First-principles data

Pb$_{4}$Zr$_{2}$C$_{3}$Ge$_{3}$ in P3m1 by r²SCAN -> volume of the unit cell 273.8 Å³, number of formula units Z 1